At the r2SCANh level, Nowotny–Juza LiZnAs shows a cell volume V of 205.9 Å³ and a number of formula units Z of 4. According to DFT-r2SCAN, Ra₂PtPuO₆ (Fm3̄m) has a conventional cell volume (Z = 4) of 614.0 Å³. According to PET-OMat-S (machine-learned potential), TiRh6Ga (P4/mmm) has a cell volume V (8 atoms) of 113.7 Å³. At the TM level, WCo2Cu (I4/mmm) shows a cell volume V of 93.18 Å³ and a number of atoms in the cell of 8. According to DFT-r2SCAN, Ti₃VC₃N (R3m) has a volume of the conventional unit cell (hexagonal axes) of 231.3 Å³ and a number of atoms in the cell of 24. According to PET-OMat-S (machine-learned potential), Na₃Ag₂AuC₆ (C2/m) has a cell volume V (Z = 2) of 457.0 Å³. At the DFT-r2SCAN level, Yb₂Cu(SO₄)₂(TeO₃)₂ (P1̄) shows a volume of the unit cell of 296.5 Å³ and a number of formula units Z of 1. At the DFT-PBEsol level, Pb₄MgSe₃S₂ (P1) shows a unit cell volume of 260.2 Å³ and a number of formula units Z of 1. According to r2SCAN+rVV10, Li2AuIn (F-43m) has a conventional cell volume (Z = 4) of 268.2 Å³ and a volume per atom of 16.77 Å³. At the r2SCAN+rVV10 level, YAuS₂ (P6₃/mmc) shows a volume of the unit cell of 210.2 Å³ and a number of atoms in the cell of 8. According to DFT-PBEsol, NbMo5PtAg (Pmm2) has a unit cell volume of 124.9 Å³, a number of atoms in the cell of 8 and a volume per atom of 15.61 Å³. According to r2SCANh, cubic CaSiO3 perovskite (Pm-3m) has a conventional cell volume (Z = 1) of 45.36 Å³. At the SevenNet-l3i5+D3(BJ) (machine-learned potential) level, Ca₄MgTe₄S (Immm) shows a unit-cell volume (Z = 2) of 566.5 Å³. At the DFT-HSE06 level, RbCsAg₃AuAs₂ (Cm) shows a unit cell volume of 566.9 Å³ and a number of atoms in the cell of 16. At the DFT-PBEsol level, Bi₂MoO₆ (Aea2) shows a conventional cell volume of 496.1 Å³ and a number of formula units Z of 4. According to DFT-r2SCAN, Mo4FeB3 (I4/mcm) has a conventional cell volume (Z = 4) of 356.2 Å³. At the MACE-MPA-0+D3(BJ) (machine-learned potential) level, AgSbS2 (Pnma) shows a unit cell volume (Z = 4) of 369.9 Å³. At the PET-OMat-S (machine-learned potential) level, LaYNiCu (Amm2) shows a cell volume V (8 atoms) of 178.9 Å³ and a volume per atom of 22.37 Å³. At the DFT-HSE06 level, Ga₂AlP₃ (C222) shows a conventional cell volume (24 atoms) of 489.7 Å³. According to optB86b-vdW, B11 TiAg (P4/nmm) has a unit cell volume (Z = 2) of 67.76 Å³. At the PBE+U level, VNi4ZnO8 (F-43m) shows a unit cell volume (56 atoms) of 591.9 Å³ and a volume per atom of 10.57 Å³. According to DFT-PBE, Ga7P4As3 (R3m) has a volume of the unit cell (hexagonal axes, 42 atoms) of 926.8 Å³ and a volume per atom of 22.07 Å³. According to DFT (LDA), Cd₂Mg₂SeTe₃ (P3m1) has a unit cell volume (8 atoms) of 252.8 Å³ and a volume per atom of 31.60 Å³. According to DFT-PBE, PbSb2O6-type SrSb₂O₆ (P3̄1m) has a unit cell volume (Z = 1) of 135.2 Å³. According to DFT-PBEsol, CaMg5P4 (P-3m1) has a unit cell volume of 201.7 Å³ and a number of formula units Z of 1. At the DFT-HSE06 level, Hf₃Sc₂Zn (P4/mmm) shows a volume of the conventional unit cell of 130.9 Å³, a number of atoms in the cell of 6 and a volume per atom of 21.82 Å³. At the revPBE level, WMoSiN (Pmm2) shows a cell volume V (4 atoms) of 52.27 Å³. According to DFT-r2SCAN, CuAuAs₂Te₂ (Cc) has a unit cell volume (24 atoms) of 605.0 Å³. According to DFT-PBE, MoWO₅ (I4mm) has a unit-cell volume of 252.0 Å³, a number of atoms in the cell of 14 and a volume per atom of 18.00 Å³. According to DFT-r2SCAN, Ti3CrN4 (R-3m) has a cell volume V (hexagonal axes) of 224.0 Å³, a number of atoms in the cell of 24 and a volume per atom of 9.335 Å³. At the DFT-r2SCAN level, Rb₂KBr₃ (P3̄m1) shows a unit cell volume (6 atoms) of 237.9 Å³. According to optB86b-vdW, CaZnN (P4₂/mmc) has a conventional cell volume of 98.00 Å³ and a number of formula units Z of 2.